Calculated properties

## Cl6 Ga1 In1 K2 (Fm-3m)
DFT-PBEsol results
cell volume: 1146 Å³
number of formula units Z: 4
volume per atom: 28.66 Å³

## lead sesquioxide (P6₃22)
DFT-r2SCAN results
cell volume (Z = 4): 362.0 Å³

## Zn2VAsO7 (Cm)
PBE+U results
cell volume: 274.1 Å³
number of formula units Z: 2

## Cu2CdGeS4 (I-42m)
PET-OMAD-S (machine-learned potential) results
cell volume: 309.2 Å³
number of formula units Z: 2
volume per atom: 19.33 Å³

## VSi (Amm2)
PET-OMat-S (machine-learned potential) results
cell volume (4 atoms): 52.69 Å³
volume per atom: 13.17 Å³

## indium (R-3m)
vdW-DF-C09 results
cell volume (hexagonal axes): 236.4 Å³
number of atoms in the cell: 9

## Na₂Ni(SeO₄)₂·2H₂O (P-1)
r2SCAN+U results
cell volume (Z = 1): 202.0 Å³
volume per atom: 10.63 Å³

## Sc7Ti3Ge2Si8 (Pm)
DFT-PBE results
cell volume (Z = 1): 347.0 Å³

## Y2N (I41/amd)
PET-OMat-S (machine-learned potential) results
cell volume: 250.4 Å³
number of formula units Z: 4
volume per atom: 20.87 Å³

## ordered Zr₀.₅Hf₀.₅O₂ (I-4m2)
DFT-PBEsol results
cell volume (12 atoms): 168.7 Å³
volume per atom: 14.06 Å³

## Cs1 Ge1 K1 S1 Se2 (C2/m)
r2SCAN+rVV10 results
cell volume: 787.0 Å³
number of atoms in the cell: 24

## cobalt monophosphide (P6₃/mmc)
DFT-PBEsol results
cell volume (Z = 2): 46.50 Å³

## Ge2 La1 Pd1 Zn1 (I-4m2)
DFT-r2SCAN results
cell volume: 193.4 Å³
number of atoms in the cell: 10
volume per atom: 19.34 Å³

## C2 I4 O2 Pt2 (C2/c)
PET-OMat-S+D3(BJ) (machine-learned potential) results
cell volume: 1110 Å³
number of formula units Z: 4

## NOClF4 (I4cm)
r2SCAN+D3(BJ) results
remark: doubtful
cell volume (Z = 4): 390.7 Å³

## Bi1 Li3 Se4 (I-42m)
DFT-r2SCAN results
cell volume: 414.4 Å³
number of atoms in the cell: 16

## Al1 N1 Nb2 (R-3m)
BLYP results
cell volume (hexagonal axes): 177.6 Å³
number of formula units Z: 3

## Ag1 Cr1 K2 Te2 (Pccm)
DFT-r2SCAN results
cell volume (Z = 2): 361.3 Å³

## Cl6 Ge1 K2 Zn1 (R3)
DFT-r2SCAN results
remark: doubtful: two programs disagree under PBEsol
cell volume (hexagonal axes, Z = 3): 954.2 Å³
volume per atom: 31.81 Å³

## Ba1 Hf1 Lu2 O6 (R3)
DFT-r2SCAN results
cell volume (hexagonal axes, 30 atoms): 428.4 Å³
volume per atom: 14.28 Å³

## Al2 O6 Sn1 Sr1 (P4/mmm)
DFT-r2SCAN results
cell volume: 102.2 Å³
number of atoms in the cell: 10

## Au6Ag2Ge (Cmmm)
DFT-PBEsol results
cell volume (18 atoms): 312.2 Å³

## Hg1 Se3 Si1 (C222₁)
DFT-r2SCAN results
cell volume (20 atoms): 555.0 Å³

## Ga1 Ni1 Pt1 (C2/m)
DFT-r2SCAN results
cell volume (Z = 4): 159.0 Å³

## Au1 Hf6 Mo11 O48 (P1)
r2SCAN+rVV10 results
cell volume: 977.5 Å³
number of atoms in the cell: 66
volume per atom: 14.81 Å³

## phenacite (beryllium silicate)
r2SCAN0 results
cell volume (hexagonal axes, 126 atoms): 1091 Å³

## Pt2 Ti1 Y1 (P4/mmm)
DFT-PBEsol results
cell volume (4 atoms): 71.52 Å³
volume per atom: 17.88 Å³

## Lu2 Na2 O3 S1 (C2)
DFT-HSE06 results
remark: doubtful: the cell's symmetry or starting geometry may have kept it from a lower structure
cell volume: 249.6 Å³
number of atoms in the cell: 16

## Mg1 Se2 Zn1 (Cmmm)
DFT-r2SCAN results
cell volume: 410.0 Å³
number of formula units Z: 4
volume per atom: 25.62 Å³

## Mg1 Mn2 S4 (Imma)
DFT-r2SCAN results
cell volume (Z = 4): 528.6 Å³

## Ba1 O3 Sn2 (Imma)
DFT-r2SCAN results
cell volume: 516.2 Å³
number of atoms in the cell: 24

## C1 Nb1 W1 (P3m1)
SevenNet-l3i5 (machine-learned potential) results
cell volume (Z = 1): 40.97 Å³